r2SCAN+rVV10 with HSE06 band edges predicts that the Si3Ge(112) [diamond structure (110)]/LaRhO3(100) heterointerface has a valence offset (film less substrate) of 1.20 eV and a conduction offset (film less substrate) of -0.123 eV. r2SCAN+rVV10 with HSE06 band edges gives the GaP(110)/Sb2Te3(0001) heterointerface a valence offset (film less substrate) of -0.574 eV and a conduction offset (film less substrate) of 1.43 eV. r2SCAN+rVV10 with HSE06 band edges gives Pnnm CaCl2(100) on R3m InSe(0001) a valence offset (film less substrate) of -3.45 eV and a conduction offset (film less substrate) of 2.48 eV. r2SCAN+rVV10 with HSE06 band edges gives the GaAs(100)/ZnCr2O4(100) heterointerface a valence offset (film less substrate) of 1.67 eV and a conduction offset (film less substrate) of -1.28 eV. r2SCAN+rVV10 with HSE06 band edges gives the monoclinic HfZrO4(10-2) [ferroelectric hafnia (210)]/HfO2(011) [Pbca] heterointerface, fit 3 a valence offset (film less substrate) of 0.0369 eV and a conduction offset (film less substrate) of -0.253 eV. r2SCAN+rVV10 with HSE06 band edges gives the HfSe3(101)/Nb2Se9(001) heterointerface a valence offset (film less substrate) of 0.519 eV and a conduction offset (film less substrate) of -0.142 eV. r2SCAN+rVV10 with HSE06 band edges predicts that the TiO2(112) [I41/amd]/perovskite CaSnO3(010) heterointerface has a valence offset (film less substrate) of 0.248 eV and a conduction offset (film less substrate) of -0.368 eV. r2SCAN+rVV10 with HSE06 band edges predicts that Pnma LaFeO3(100) on Pm-3m SrTiO3(110) has a valence offset (film less substrate) of 0.646 eV and a conduction offset (film less substrate) of 0.968 eV. r2SCAN+rVV10 with HSE06 band edges predicts that the K3OI(100)/Cu2ZnSnS4(001) heterointerface, fit 2 has a valence offset (film less substrate) of -0.867 eV and a conduction offset (film less substrate) of 0.159 eV. r2SCAN+rVV10 with HSE06 band edges gives the La2SiO5(100)/Sr3GeO(010) heterointerface, fit 2 a valence offset (film less substrate) of -4.39 eV and a conduction offset (film less substrate) of 1.20 eV. r2SCAN+rVV10 with HSE06 band edges gives the Cu3TaSe4(110)/GaAs(110) heterointerface a valence offset (film less substrate) of -0.338 eV and a conduction offset (film less substrate) of 0.751 eV. r2SCAN+rVV10 with HSE06 band edges predicts that the SiC2N4(100)/CrN(100) heterointerface has a valence offset (film less substrate) of -1.46 eV and a conduction offset (film less substrate) of 2.49 eV. r2SCAN+rVV10 gives the Ga2AsP(001) [zincblende (100)]/CuCl(100) heterointerface, fit 2 (remark: not checked against measurements) a valence offset (film less substrate) of -0.68 eV and a conduction offset (film less substrate) of -0.18 eV. r2SCAN+rVV10 with HSE06 band edges gives the ZnSnP2(101)/ZnGeAs2(101) heterointerface, fit 3 (remark: not checked against measurements) a valence offset (film less substrate) of -0.46 eV and a conduction offset (film less substrate) of 0.23 eV. r2SCAN+rVV10 with HSE06 band edges gives the GaTe(20-1)/KCuO2(110) heterointerface a valence offset (film less substrate) of 0.689 eV and a conduction offset (film less substrate) of -0.603 eV. r2SCAN+rVV10 with HSE06 band edges predicts that the MgF2(101)/CaMg2Sb2(0001) heterointerface has a valence offset (film less substrate) of -7.18 eV and a conduction offset (film less substrate) of 1.28 eV. r2SCAN+rVV10 with HSE06 band edges gives the SrSi6N8(010)/trigonal SiO2(10-10) heterointerface a valence offset (film less substrate) of 2.18 eV and a conduction offset (film less substrate) of -1.24 eV. r2SCAN+rVV10 with HSE06 band edges predicts that the Ar(100)/AlN(11-20) heterointerface has a valence offset (film less substrate) of -4.78 eV and a conduction offset (film less substrate) of -0.0155 eV. r2SCAN+rVV10 with HSE06 band edges gives the TiS2(0001)/InSe(0001) [P63/mmc] heterointerface a valence offset (film less substrate) of -0.31 eV and a conduction offset (film less substrate) of -0.82 eV. r2SCAN+rVV10 with HSE06 band edges predicts that the Sb2S3(100)/RbI(100) heterointerface has a valence offset (film less substrate) of 0.467 eV and a conduction offset (film less substrate) of -2.35 eV. r2SCAN+rVV10 with HSE06 band edges gives the Sn2S3(101)/Ga2AsP(100) [zincblende (110)] heterointerface a valence offset (film less substrate) of -0.28 eV and a conduction offset (film less substrate) of -0.82 eV. r2SCAN+rVV10 with HSE06 band edges gives the SnSe(100) [Pnma]/BaNiF6(11-20) heterointerface a valence offset (film less substrate) of 3.51 eV and a conduction offset (film less substrate) of 0.52 eV. r2SCAN+rVV10 with HSE06 band edges predicts that R-3m RbHoSe2(0001) on P63/mmc WSe2(0001) (remark: 4f levels left out) has a valence offset (film less substrate) of 1.05 eV and a conduction offset (film less substrate) of 2.20 eV. r2SCAN+rVV10 with HSE06 band edges gives the BiCuS2(001)/GaAs(100) heterointerface a valence offset (film less substrate) of -1.21 eV and a conduction offset (film less substrate) of -1.31 eV.